formula & method & remark & result \\
\hline
Ag(111)/cubic La(111), coincidence cell 2 & r²SCAN+rVV10 & - & W$_{sep}$ 2.11 J/m^2; shortest nearest-neighbour distance across the interface 3.02 Å; contact potential difference Φ(Ag) − Φ(La) 1.19 eV \\
MgO(100)/MoO$_3$(100) & r²SCAN+rVV10 & - & W$_{sep}$ 0.306 J/m^2; shortest nearest-neighbour distance across the interface 2.33 Å; interface dipole potential -1.32 eV \\
I41/amd Sn(110) on P6/mmm LaGa2(10-11), fit 2 & r²SCAN+rVV10 & - & W$_{sep}$ 1.62 J/m^2; shortest nearest-neighbour distance across the interface 2.75 Å; contact potential difference Φ(Sn) − Φ(LaGa$_2$) 0.759 eV \\
P63/mmc Ti(10-11) on Fm-3m RbI(100) & r²SCAN+rVV10 & this method failed a lab check: work of separation & W$_{sep}$ 0.653 J/m^2 \\